First-principles data

crystal	symmetry	functional	result
MgNi₂O₄ (magnesium nickel oxide)	I4₁/a, no. 88	r2SCAN meta-GGA	energy above hull 22 meV/atom; cohesive energy 4.82 eV/atom; density 4.95 g/cm³
NaCa₃RhO₆ (sodium calcium rhodium oxide)	R-3c, no. 167	r2SCAN shifted to the HSE06 gap	calculated onset above band gap 0.04 eV; onset of direct absorption at 10 per μm 1.42 eV; efficiency of an ideal solar cell 0.5 μm thick by direct absorption 31.9 %